DFT results

| Compound | Symmetry | System | Method | Remark | Result |
|---|---|---|---|---|---|
| Ag2CrO2(PO4) | C2/m, No. 12 | - | r²SCAN+SOC | - | spin contribution to the magnetization 0.10 T |
| tetragonal ZnGa2S4(100) grown on monoclinic TaON(100) | - | - | r²SCAN+rVV10 with HSE06 band edges | - | valence-band offset (ZnGa2S4 minus TaON) 0.742 eV; conduction-band offset (ZnGa2S4 minus TaON) 1.24 eV |
| C4H12Cl4N2Pt | Cmce | - | r²SCAN+rVV10 | - | me* along a 0.51 m_0; electron effective mass along the c axis 0.71 m_0 |
| Zr4Mn2In5 | P2/m | - | r²SCAN+SOC | - | spin contribution to the magnetization 0.24 T |
| ZnN2F2 | C2/m | at 1 GPa | rVV10 | doubtful | c lattice constant 7.605 Å; relative volume change -3.914 % |
| α-Rb2Te | - | - | r²SCAN+rVV10 | - | bulk modulus B 13 GPa |
| Ba2SrGa2Si2 | Immm | - | r2SCAN | - | mean atoms-in-molecules (AIM) basin volume for Ba 31.3 Å^3; mean atoms-in-molecules (AIM) basin volume for Sr 21.0 Å^3; mean atoms-in-molecules (AIM) basin volume for Ga 25.4 Å^3; mean atoms-in-molecules (AIM) basin volume for Si 35.1 Å^3 |
| SrLa2Ag3 | P4/mmm, No. 123 | - | r2SCAN | - | R(450 nm) 41 %; R(550 nm) 51 %; R(633 nm) 52 %; R(650 nm) 52 % |
| HfO2/largely disordered Lu interface, interfacial oxygen 4.5 nm⁻² | - | - | r2SCAN | a learned potential made the glass | vacuum work function of the electrode cleaved from the insulator 3.157 eV |
| FeCu4Zn5 | P4/mmm, No. 123 | - | r2SCAN | - | magnetic moment at the Fe site 2.82 μ_B |
| Mg2Ni2Si3 | C2/m, No. 12 | ε_[100] = +2%, uniaxial | TM | - | average DOS within approximately ±0.2 eV of the Fermi level 0.301 states/eV per atom |
| Sr3CaIrO6 | R-3c, No. 167 | neutral Sr vacancy, strontium-rich environment | r2SCAN | ends as Ca on Sr's site, 4.9 Å from a vacancy of Ca | net magnetic moment change Δμ 2 μ_B |